Computed values

P(i) diffusion in BN (zinc-blende, q = +1) was studied in CCSD(T) embedded in RPA+ (remark: At the highest saddle the closed shell isn't the lowest electronic state; this method missed its lab check), where its ΔE_m for three-dimensional migration equals 4.08 eV.

Within DFT (r2SCAN), wurtzite MnSe is found to have a V_zz(Mn) of 0.183 ×10²¹ V/m², an EFG asymmetry (Mn) of 0.22, an abs(C_Q) for Mn of 1.46 MHz, a maximum manganese nuclear quadrupole resonance (NQR) frequency of 0.435 MHz, a V_zz(Se) of 0.187 ×10²¹ V/m² and an EFG asymmetry (Se) of 0.60.

Within MEAM (force field), Pt3Ni5 (1 1 0) [P4/mmm] (7.5 Å film) is found to have a surface formation energy of 1.97 J/m^2.

Zr3Te (1 0 1) [I-4] was studied in DFT (r2SCAN), where its surface formation energy equals 1.27 J/m^2.

Within HISS, Ag2AuIn [P4/mmm] (on the lattice of Pd2AuIn) is found to have a density of states N(E) averaged over approximately E_F ± 0.2 eV of 0.205 states/eV per atom and an average electron speed at the Fermi level of 14.59 10⁵ m/s.

Within r²SCAN with HSE06 band edges, a substitutional Cl impurity at the O site (Cl(O)) in LaV3O9 [P2_1/m] (site 2e at 0.07 0.25 0.35) (remark: further charges may be stable) is found to have a spectral width of the emission at T = 300 K (h⁺ capture, initial q = 0) of 0.64 eV.

Au6Pd [P4/mmm] was studied in EAM (force field) (remark: without LO-TO splitting), where its ω_max(Γ) equals 148 1/cm.

Hf5Ge3 [P6_3/mcm] (at 600 K) was studied in DFT (r2SCAN), where its third-order force as a percentage of the second-order force for classical thermal displacements equals 17, its % of heat-carrying phonon scattering from 4ph processes equals 7 and its coherence contribution to lattice thermal conductivity in percent equals 4.

Within r²SCAN with HSE06 band edges, a substitutional P impurity at the N site (P(N)) in Ca3VN3 [Cmcm] (site 8g at 0.19 0.62 0.25, in the growth that favours it most) is found to have a formation energy with the Fermi level at midgap of 1.85 eV.

Al2Ti5N3 [R-3m] was studied in DFT (r2SCAN), where its r2SCAN resistivity of a square wire of width 8 nm at 300 K, including any spin-orbit correction equals 51.7 uOhm cm, its Drude relaxation time at 300 K (r2SCAN, with any spin-orbit correction) equals 13.3 fs, its r2SCAN Ziman electron-phonon resistivity at 77 K, SOC-corrected where applicable equals 2.35 uOhm cm, its Drude plasma energy at the r2SCAN level, with any correction for the spin-orbit interaction equals 2.93 eV, its temperature coefficient of the phonon-limited resistivity at 300 K equals 0.467 % per K and its resistivity along the most resistive direction divided by that along the least resistive (r²SCAN, any spin-orbit correction included) equals 2.04.

BaSrCuGe2Si [Fmmm] was studied in DFT (r2SCAN), where its reflectivity for light of wavelength 450 nm equals 39 %, its reflectivity for light of wavelength 550 nm equals 44 %, its reflectivity for light of wavelength 633 nm equals 42 % and its reflectivity for light of wavelength 650 nm equals 42 %.

Within DFT (r2SCAN), Ti2MoCo6Ni3 [R3m] is found to have an average Bader charge of Ti of 1.43 e, an average Bader charge of Mo of 0.69 e, an average Bader charge of Co of -0.37 e and an average Bader charge of Ni of -0.44 e.

Within r²SCAN+rVV10 with HSE06 band edges, a Rb self-interstitial (Rb(i)) in Rb2(OH)Br [P2_1/m] is found to have a (+/0) level relative to the valence band maximum of 4.87 eV and a donor ionization energy (+/0) of 0.18 eV.

La3Ag [P4/mmm] was studied in DFT (r2SCAN), where its saturation magnetisation μ_0M_s equals 0.078 T and its Fermi-level spin polarization equals -13 %.

A (110) thin film of RhZn (about 10 Å thick) was studied in DFT-PBEsol, where its lattice constant a equals 2.973 Å, its unit cell dimension b equals 4.204 Å, its average nearest-neighbor distance equals 2.554 Å and its out-of-plane distance between the outermost atoms equals 8.536 Å.

Within hybrid DFT (HSE06), SrLaTi2O6 [Pc] is found to have a largest sphere-integrated Ti moment magnitude of 0.61 μ_B.

a film of cubic potassium selenide (111) on hexagonal potassium phosphide (0001) was studied in r²SCAN+rVV10 with HSE06 band edges, where its valence band step from K3P to K2Se equals -1.49 eV and its conduction band step from K3P to K2Se equals 0.598 eV.

AgCuCdSiS4 [I-4] was studied in DFT (r2SCAN), where its calculated band gap E_g equals 1.27 eV.

Within r²SCAN+U, Th3PuO8 [R-3m] is found to have a Pu–O nearest-neighbor distance of 2.35 Å and a Th–O nearest-neighbor distance of 2.41 Å.

Within B3LYP, of the electrons alone, at long wavelengths, rock-salt ZnO [Fm-3m] is found to have a birefringence Δn of 0.000 and a refraction index of 2.116. When ZnO (hexagonal) is measured, the refractive index is 2.01 (powder, pigment). When ZnO (zincite, P63mc) is measured, the size of the birefringence is 0.016 (at 589 nm, uniaxial positive).

Within PET-OMat-S (machine-learned potential), Co6Pd [I4/mmm] (remark: without LO-TO splitting) is found to have an ω_max(Γ) of 242 1/cm.

Within DFT (r2SCAN), MoPt12Cu3 [P4/mmm] is found to have an absolute local spin moment on Mo including SOC of 0.30 μ_B and a net μ_spin (SOC) of 0.37 μB per formula unit.

Within isotropic Eliashberg theory in r²SCAN, TcRh [Pmma] (spin-orbit: if heavy) is found to have a T_c from the isotropic Eliashberg equations using r2SCAN with any SOC correction applied of 0.1 K.

GaPSe2S2 [P222] was studied in r²SCAN+rVV10, where its V_zz(Se) equals 43.2 ×10²¹ V/m², its EFG asymmetry (Se) equals 0.85, its V_zz(S) equals 18.0 ×10²¹ V/m², its EFG asymmetry (S) equals 0.71, its abs(C_Q) for S equals 30.2 MHz and its maximum sulfur nuclear quadrupole resonance (NQR) frequency equals 16.3 MHz.